First-principles data

tetragonal bismuth iridium oxide Bi2IrO6 in P4_2/mnm, no. 136 / r²SCAN / N(E_F) including spin-orbit coupling 0.20 per eV per atom
trigonal Ca-Cu-Zn-Bi compound Ca3Cu2Zn2Bi4 in P-3m1, no. 164 / r²SCAN+rVV10 / N(E_F) including spin-orbit coupling 0.03 per eV per atom